ScLa$_{2}$K$_{3}$S$_{6}$ in C2/m / r2SCAN+rVV10 / electron effective mass: 0.78 m_0
ZrSc$_{4}$Ag in P4/mmm / optB88-vdW / ΔE$_{f}$: -0.07 eV per atom
F-43m InSb(110) on P213 OsSi(110) / r2SCAN+rVV10 / interfacial work of separation: 2.00 J/m2 / closest atomic contact across the interface: 2.73 angstrom / potential step due to the interface dipole: -1.39 eV
AgNbO$_{3}$/PbTiO$_{3}$ heterojunction on a (001) AgNbO$_{3}$ substrate / a dielectric-dependent hybrid+SOC (remark: this method failed a lab check: barrier for electrons) / E$_{c}$(second layer) - E$_{c}$(first layer): 0.454 eV
Nb$_{3}$CuO$_{8}$ in P2$_{1}$/c / HSE06+D3 / ΔE$_{f}$: -2.38 eV per atom
GaCo$_{2}$Ta$_{2}$Sb in I-42d / r2SCAN meta-GGA / frequency of the strongest IR mode: 280 cm⁻¹ / integrated molar absorption coefficient of the strongest IR band: 1244 km/mol / total infrared intensity: 3923 km/mol / maximum polar LO phonon wavenumber: 331 cm⁻¹
Bi$_{2}$Ni$_{4}$Hf$_{3}$Sb$_{2}$ in I-42m / r2SCAN meta-GGA / theoretical bandgap: 0.50 eV
InSHSe in Cmc2$_{1}$ / r2SCAN+rVV10 / atomic volume: 21.1 Å³ per atom
ZnPt$_{4}$Sr$_{2}$Ge$_{3}$ in P-4m2 / r2SCAN meta-GGA / density of states at the Fermi level with spin-orbit coupling: 0.50 per eV per atom
Ce$_{6}$PSe$_{3}$S$_{2}$ in C2/m / r2SCAN meta-GGA / E$_{F}$-referenced center of mass of the occupied Se 4p partial DOS: -4.31 eV / number of electrons in occupied 3p states per S atom: 4.5 / E$_{F}$-referenced center of mass of the occupied S 3p partial DOS: -4.75 eV
Rh$_{3}$CrSr$_{8}$O$_{16}$ in I-42m / r2SCAN meta-GGA / density ρ: 5.81 g/cm³
Au$_{3}$Mg$_{9}$Ba in C2/m / r2SCAN meta-GGA / bare plasma frequency ω$_{pl}$: 4.02 eV / root-mean-square Fermi velocity: 5.43 ×10⁵ m/s / ρ$_{0}$ × λ: 18.1 ×10⁻¹⁶ Ω m² / lowest plasma frequency ω$_{p}$: 3.70 eV / largest principal value of ω$_{p}$: 4.43 eV / ρλ along the most favorable axis: 15.7 ×10⁻¹⁶ Ω m²
Al$_{4}$La$_{4}$SrLi$_{10}$SiO$_{20}$ in Cm / PBE0 / density ρ: 4.34 g/cm³ / ΔE vs. competing phases: 32 meV per atom
K2PaF6 in P42/mnm / r2SCAN meta-GGA / m$_{n}$* parallel to the (001) plane: 8.5 m_0 / electron effective mass along the c axis: 21 m_0
P63/mmc Re(10-11) on C2/c Bi2Se3O10(110) / r2SCAN+rVV10 (remark: this method failed a lab check: work of separation) / interfacial work of separation: 2.95 J/m2
TaZr$_{8}$N$_{9}$ in I4/mmm / the RPA on the volume (on r2SCAN's orbitals) / V$_{RPA}$: 11.76 Å³ per atom
Cs4H2ClF in Imma / r2SCAN+rVV10 / electron DOS mass m$_{de}$: 2.4 m_0 / effective DOS N$_{c}$ (T = 300 K): 9.4e+19 cm⁻³ / energy separation to the next conduction band: 0.01 eV / m$_{h}$*: 13 m_0 / hole DOS mass m$_{dh}$: 12 m_0 / hole effective density of states (Nv) at 300 K: 9.9e+20 cm⁻³
CuSb$_{3}$P$_{6}$O$_{24}$ in R3 / r2SCAN meta-GGA / magnetic polarization J: 0.053 T
PdPtBi2O8 in P2/m, biaxially strained by +0.5% in the (100) plane / r2SCAN meta-GGA / electronic density of states near the Fermi level (within about 0.4 eV): 0.337 states/eV per atom
Sr$_{3}$Ge$_{2}$N$_{2}$ in P2$_{1}$/m / r2SCAN meta-GGA / number of electrons in occupied 4s states per Ge atom: 1.5 / E$_{F}$-referenced center of mass of the occupied Ge 4s partial DOS: -7.95 eV / number of electrons in occupied 4p states per Ge atom: 2.8 / E$_{F}$-referenced center of mass of the occupied Ge 4p partial DOS: -2.48 eV / number of electrons in occupied 2p states per N atom: 4.6 / E$_{F}$-referenced center of mass of the occupied N 2p partial DOS: -2.54 eV
MgCa$_{2}$BaSi$_{2}$O$_{8}$ in P-3, 300 K / r2SCAN meta-GGA / phonon frequency at 50% of cumulative κ$_{lat}$ (grain size 100 nm): 107 cm⁻¹ / phonon frequency at 90% of cumulative κ$_{lat}$ (grain size 100 nm): 342 cm⁻¹
Zn$_{2}$Pt$_{2}$La in P4/mmm / MACE-MPA-0 (machine-learned potential) (remark: without LO-TO splitting) / highest phonon wavenumber at q = 0 (without LO–TO splitting): 212 cm⁻¹
AuSrSi$_{3}$ in I4mm, neutral Si vacancy, Si-rich growth, Wyckoff site 4b at x = 0, y = 0.5, z = 0.24 / r2SCAN meta-GGA / formation energy: 0.37 eV
V$_{3}$B$_{2}$ in P4/mbm, Pb incorporated on the vanadium sublattice (6-fold site), on 1 of 18 sublattice sites / r2SCAN meta-GGA / cell length a: 5.758 angstrom / lattice parameter c: 3.063 angstrom / ⟨d⟩ from the doped site to its 6 NNs: 2.464 angstrom / volume change per atom: 3.950 %